1. monoclinic PdGeTe4 (P2/m, monoclinic): r²SCAN+rVV10 volume of the unit cell 159.6 Å³, number of formula units Z 1, volume per atom 26.60 Å³